First-principles data

olivine nickel(III) phosphate (NiPO4)
functional: r2SCAN+U
S_vib(50 K): 3.6 J/(mol K)
S_vib(100 K): 18.0 J/(mol K)
S_vib(200 K): 56.4 J/(mol K)
S_vib(298 K): 91.8 J/(mol K)
S_vib(600 K): 173.4 J/(mol K)
S_vib(1000 K): 244.2 J/(mol K)